First-principles data

| Crystal | Symmetry | Theory | Result |
|---|---|---|---|
| cubic CsSnCl3 | Pm-3m | DFT (r2SCAN) | volume of the unit cell 172.2 Å³; number of atoms in the cell 5; volume per atom 34.43 Å³ |
| YCrO4 | I41/a | r2SCAN+U | volume of the unit cell (Z = 4) 281.5 Å³ |
| Ti2TaAl3 | Pmmm | DFT-LDA | volume of the unit cell (Z = 1) 93.46 Å³; volume per atom 15.58 Å³ |
| Ca3Ag4Si2 | C2/m | DFT (r2SCAN) | volume of the unit cell (Z = 2) 406.3 Å³ |
| C9H3Cl3N4O5 | P2_1, no. 4 | r2SCAN+rVV10 | volume of the unit cell 611.5 Å³; number of atoms in the cell 48 |
| Rh2PtIn | P4/mmm, no. 123 | DFT (r2SCAN) | volume of the unit cell 61.80 Å³; number of atoms in the cell 4 |
| Cu2InVSe4 | Ama2 | DFT (r2SCAN) | volume of the unit cell 794.6 Å³; number of atoms in the cell 32 |
| SrAu2Zn | R-3m, no. 166 | vdW-DF-cx | volume of the unit cell (hexagonal axes) 268.0 Å³; number of formula units Z 3 |